Computed values

Formula  Symmetry  Method  Remark  Ratio of electrical conductivity to relaxation time at 600 K without doping [×10¹⁸ per Ω m s]  Ratio of electrical conductivity to relaxation time at 900 K without doping [×10¹⁸ per Ω m s]
Ag2MgSnS4  P-42m  r²SCAN+SOC  The undoped crystal's own electrons and holes change the coefficient by 10 μV/K or more up to 10¹⁹ per cm³ at 900 K, and the second set's often at heavier doping and lower temperature too. Those values hang on the gap, and on giving electrons and holes the same relaxation time. r2SCAN usually makes a gap too narrow. HSE06 gives these bands a gap of 1.58 eV  0.00081  0.033